Calculations on Au₃Ag₄ (I4/mmm) with LDA (remark: doubtful: it includes the strain energy of another functional's geometry) yield a formation energy of 0.03 eV atom⁻¹.

With r²SCAN+U, we obtain for Mn₂Fe₃Ti(PO₄)₆ (P1) a magnetic moment of 0.39 Bohr magnetons per atom.

Calculations on a neutral H interstitial in Fr2NiF6 (Fm-3m) (36-atom cell, from the pure elements) with GGA-PBEsol (remark: doubtful: the cell's symmetry or starting geometry may have kept it from a lower structure) yield a defect formation enthalpy ΔH_f of 2.20 eV.

Calculations on Cu₂O₂F (I4/mmm) with HSE yield a calculated direct gap E_g^dir of 0.20 eV.

Calculations on Ba2AgO2Cl2 (I4/mmm) with r²SCAN yield an intraband plasma frequency of 2.63 eV, an RMS Fermi velocity of 7.58 ×10⁵ m/s, a λ × ρ_0 of 54.0 ×10⁻¹⁶ Ω m², a lowest Drude plasma frequency of 0.05 eV, a maximum plasma frequency of 3.22 eV and a product of bulk resistivity and mean free path (ρ_0λ) along the optimal axis of 36.0 ×10⁻¹⁶ Ω m².

Calculations on SrAg₂In (P6₃/mmc) with r²SCAN yield an interband imaginary permittivity ε″ at 0.5 eV of 66, an interband imaginary permittivity ε″ at 0.75 eV of 33, an interband imaginary permittivity ε″ at 1 eV of 17, an interband imaginary permittivity ε″ at 1.25 eV of 9.5, an interband imaginary permittivity ε″ at 1.5 eV of 5.5 and an interband imaginary permittivity ε″ at 2 eV of 5.9.

Calculations on LaFe₂C₃ (Cmcm) with r²SCAN yield a magnetic moment of 0.00 Bohr magnetons per atom.

Calculations on TlSe-type TlInTe₂ with HSE06 + SOC yield a Seebeck coefficient at zero doping and 600 K with 1/τ(E) ∝ DOS(E) of 280 μV K⁻¹ and a Seebeck coefficient at zero doping and 900 K with 1/τ(E) ∝ DOS(E) of 179 μV K⁻¹.

Calculations on La₂NiZn (Amm2) (at 3 GPa) with HSE yield a minimum optical phonon frequency ω_min at the Γ point (imaginary modes negative) of 49.26 1/cm.

Calculations on tetragonal BiOF(001) covered by trigonal Er₂O₂Se(01-11) with r²SCAN+rVV10 yield an ideal work of separation of 1.09 J/m2, a shortest nearest-neighbor distance across the interface of 2.31 Å and a dipole-induced potential shift at the interface of 0.74 eV.

With r²SCAN, we obtain for Li₂Hg(HF₂)F₄ (C2/m) a m_e* along b of 5.4 mₑ and an effective mass m_n* for electrons 21° away from [101] of 5.6 mₑ.

Calculations on CsFe₃Ti₃F₂₂ (P1) with r²SCAN+U yield a volume per atom of 17.2 A^3/atom.

With r²SCAN, we obtain for VW₂Al (Ama2) an interband imaginary permittivity ε″ at 0.5 eV of 84, an interband imaginary permittivity ε″ at 0.75 eV of 61, an interband imaginary permittivity ε″ at 1 eV of 49, an interband imaginary permittivity ε″ at 1.25 eV of 42, an interband imaginary permittivity ε″ at 1.5 eV of 38 and an interband imaginary permittivity ε″ at 2 eV of 28.

With r²SCAN, we obtain for Ti₃Au₂In₃ (P-62m) an interband imaginary permittivity ε″ at 0.5 eV of 55, an interband imaginary permittivity ε″ at 0.75 eV of 49, an interband imaginary permittivity ε″ at 1 eV of 41, an interband imaginary permittivity ε″ at 1.25 eV of 34, an interband imaginary permittivity ε″ at 1.5 eV of 29 and an interband imaginary permittivity ε″ at 2 eV of 21.

With r²SCAN, we obtain for KBiSn2O6 (R3) (on the lattice of KBiTi2O6) a median optical transition energy of 8.204 eV.

Calculations on BaNiUSe₃ (Cmcm) with r²SCAN+rVV10 yield an energy above the convex hull of 35 meV atom⁻¹, an atomization energy per atom of 5.11 eV atom⁻¹, a ρ_calc of 7.39 g/cm^3 and a ΔE_f with SOC of -1.567 eV atom⁻¹.

Calculations on Rb₅Ti₂F₁₂ (P1) with r²SCAN+U yield an n-type DOS effective mass of 30 mₑ, an effective DOS N_c (T = 300 K) of 4.1e+21 cm⁻³, an energy separation to the next conduction band of the same spin of 0.04 eV, an energy distance to the bottom of the conduction band of opposite spin of 0.00 eV, a m_dh* of 14 mₑ and an effective valence band density of states (300 K) of 1.3e+21 cm⁻³.

With r²SCAN, we obtain for Hg₃Zn₂S₂Te₃ (Imm2) a ρ_calc of 6.875 g/cm^3, an average nearest-neighbor distance ⟨d_NN⟩ of 2.597 Å, a lattice parameter along the a axis of 4.327 Å, a cell length b of 4.327 Å, a lattice parameter c of 30.43 Å and a ⟨d_NN⟩ (Hg site, 4-fold coordination) of 2.738 Å.

With r²SCAN+U, we obtain for Cr₂ReO₆ (P4₂/mnm) a root-mean-square displacement of Cr along one axis at 0 K of 0.035 Å, a root-mean-square displacement of Re along one axis at 0 K of 0.024 Å and a root-mean-square displacement of O along one axis at 0 K of 0.050 Å.

Calculations on Cu₂AlGaI₈ (C2) with GGA-PBEsol yield an average high-frequency dielectric constant of 4.989 and a mean long-wavelength refractive index of 2.234.

With r²SCAN, we obtain for Fe₃Ge₄ (C2/m) a largest sphere-integrated spin magnetisation of 2.45 Bohr magnetons.

With r²SCAN+rVV10, we obtain for Na₃Ce₃PaS₈ (R-3m) an effective valence band density of states (300 K) of 5.2e+20 cm⁻³, a valence-band separation E_v1 − E_v2 within the VBM spin channel of 0.28 eV and an energy distance to the opposite-spin VBM of 2.36 eV.

Calculations on Ta₂Nb₂MoP₅ (P-6m2) with SCAN (remark: doubtful: it includes the strain energy of another functional's geometry) yield a formation energy of -0.93 eV atom⁻¹.

With r²SCAN shifted to the HSE06 gap, we obtain for LiBa₂ReN₄ (P2₁/m) a n_∞ of 2.33, a high-frequency dielectric constant ε_∞ of 5.44, a 589 nm refractive index of 2.46, a long-wavelength refractive-index anisotropy of 0.045, a birefringence at a wavelength of 589 nm of 0.062 and an Abbe number (ν_d) of 13.